CrMnPt$_{4}$Al$_{2}$ [P4/mmm] was studied in HSE06 (remark: not the ground state), where its magnetic moment equals 8.85 μB/formula unit.
MnAu$_{4}$ [I4/m] was studied in SCAN, where its total magnetic moment equals 4.29 μB/formula unit.
Within optPBE-vdW, MgFeF$_{6}$ [R$\bar{3}$] (remark: another spin order may be lower) is found to have a magnetic moment of 2.0 μB per formula unit.
Within HSE06, KP3 [R3] is found to have a total magnetic moment of 0.00 μB/formula unit.
Within r2SCAN+U, CaNiIn$_{2}$O$_{5}$ [P2/m] is found to have a magnetic moment of 0.00 μB per formula unit.
double perovskite LiBa$_{2}$ReO$_{6}$ was studied in r2SCAN+rVV10, where its total spin moment per formula unit equals 0.00 μB.
Zr$_{2}$FeZn$_{3}$ [P6$_{3}$/mmc] was studied in LDA (remark: another spin order may be lower), where its total magnetic moment equals 0.89 μB/formula unit.
Fe2Al3 [P-3m1] was studied in PBEsol+SOC (remark: not the ground state), where its net moment equals 3.26 μB/formula unit.
Within r2SCAN, Sr$_{4}$MgRe$_{2}$O$_{12}$ [R$\bar{3}$m] is found to have a net moment per formula unit of 0.00 μB.
Within AM05, MgMnSe$_{2}$ [P$\bar{4}$m2] (remark: other calculations of this phase find no net moment) is found to have a net magnetisation of 5.0 μB per formula unit.
Within r2SCAN, MgPd$_{2}$Sn$_{2}$ [Pmmn] is found to have a net magnetic moment of 0.00 μB per formula unit.
Within PBE, Ta$_{3}$Mn$_{3}$Sn$_{2}$ [P$\bar{6}$m2] (remark: another spin order may be lower) is found to have a net moment per formula unit of 4.91 μB.
Within rev-vdW-DF2, arsenic tritelluride [C2/m] is found to have a magnetic moment of 0.00 μB/formula unit.
Within r2SCAN, Ti$_{2}$Au$_{2}$In [P4/mbm] is found to have a magnetic moment of 0.00 μB per formula unit.
Ti$_{4}$C$_{3}$O [Pm$\bar{3}$m] was studied in r2SCAN, where its total magnetic moment per formula unit equals 0.00 μB.
Within PBE, RbIF$_{6}$ [Fm$\bar{3}$m] is found to have a total magnetization per formula unit of 0.00 μ_B.
lanthanum(III) molybdate [C2/c] was studied in r2SCANh, where its total magnetic moment equals 0.00 μB per formula unit.
UBr₄F [I4/m, tetragonal] was studied in r2SCAN+rVV10, where its net magnetisation equals 0.00 μB per formula unit.
Tb$_{2}$MgS$_{4}$ [Cmc2$_{1}$] was studied in r2SCAN (remark: 4f moments left out), where its magnetic moment equals 0.00 μB per formula unit.
NaIn(SeO$_{3}$)$_{2}$ [Pnma] was studied in r2SCAN, where its magnetic moment equals 0.00 μB per formula unit.
Within HISS, Fe4Rh5Cu [P4/mmm] is found to have a magnetic moment per formula unit of 19.07 μB.
La$_{3}$NiCl$_{3}$ [Pm$\bar{3}$m] was studied in r2SCAN+rVV10, where its magnetic moment equals 0.00 μB per formula unit.
Tm$_{2}$AlTe [Cmcm] was studied in r2SCAN+rVV10 (remark: 4f moments left out), where its magnetic moment per formula unit equals 0.00 μB.
Within r2SCAN+rVV10, LuAgSe$_{2}$ [P2$_{1}$2$_{1}$2$_{1}$] is found to have a total spin moment per formula unit of 0.00 μB.
TaIr$_{7}$ [Fm$\bar{3}$m] was studied in r2SCAN, where its magnetic moment equals 0.00 μB/formula unit.
La$_{3}$ScS$_{6}$ [Pnnm] was studied in HSE06, where its net magnetisation equals 0.00 μB per formula unit.
Within r2SCAN+rVV10, LaH$_{2}$I [P$\bar{3}$m1] is found to have a magnetic moment of 0.00 μB/formula unit.
Y5Pt4AuSnSb4 [I-4] was studied in r2SCAN, where its magnetic moment equals 0.00 μB per formula unit.
Sc$_{2}$CoIn [P4/mmm] was studied in r2SCAN (remark: the magnetic order is undecided), where its total spin moment equals 1.01 μB/formula unit.
Within AM05, Ti$_{3}$Mn$_{3}$InSb [Amm2] (remark: doubtful; another spin order may be lower) is found to have a magnetic moment of 4.50 μB/formula unit.
MgGa$_{2}$GeN$_{4}$ [Pc] was studied in r2SCAN, where its magnetic moment equals 0.00 μB/formula unit.
Within r2SCAN+rVV10, MnCrS$_{4}$ [C2/m] is found to have a net moment of 5.2 μB/formula unit.